CdSb2 (space group I4_122, no. 98), (100) face, terminated by half a plane of Cd, with Sb beneath by r²SCAN+rVV10 => mean in-plane tensile surface stress 0.2 N/m
Cd2Sn2Sb3P (space group C2, no. 5), (001) face, terminated by half a plane of Sb, with Cd beneath by r²SCAN+rVV10 => mean in-plane tensile surface stress 1.5 N/m
TaW2Mo (space group Immm), (011) surface, ending in half a plane of Mo over W by r2SCAN => mean in-plane tensile surface stress 2.9 N/m